Zn2Al3 (space group P-1)
functional: DFT (PBEsol)
cell volume (Z = 1): 77.80 Å³
volume per atom: 15.56 Å³

CdP4 (space group P21/c)
functional: SevenNet-l3i5 (machine-learned potential)
cell volume (10 atoms): 210.2 Å³

SrCaZnF6 (space group Cmcm)
functional: r2SCAN meta-GGA
cell volume (Z = 4): 505.4 Å³

BeMg2ZnS4 (space group C2)
functional: r2SCAN meta-GGA
cell volume (Z = 2): 312.8 Å³

HfSn3S6Se2 (space group P3m1)
functional: PET-OMAD-S+D3(BJ) (machine-learned potential)
cell volume: 259.9 Å³
number of formula units Z: 1

Sn4GeS5Se5 (space group Cm)
functional: r2SCAN+rVV10
cell volume: 720.7 Å³
number of atoms in the cell: 30

LiIn(CN2)2 (space group Pbcn)
functional: r2SCAN meta-GGA
cell volume: 379.2 Å³
number of formula units Z: 4

RuV2O5 (space group P2/c)
functional: HSE06 hybrid DFT
cell volume: 329.9 Å³
number of formula units Z: 4
volume per atom: 10.31 Å³

RuRhZnSn (space group F-43m)
functional: MACE-MPA-0 (machine-learned potential)
cell volume: 244.8 Å³
number of atoms in the cell: 16

Sr2VSi3 (space group Fddd)
functional: DFT (PBE)
cell volume (96 atoms): 2361 Å³

NiIr2S4 (space group Fd-3m)
functional: r2SCAN meta-GGA
cell volume: 932.4 Å³
number of formula units Z: 8

FePb2TaO6 (space group Fm-3m)
functional: MACE-MPA-0 (machine-learned potential)
cell volume (40 atoms): 532.4 Å³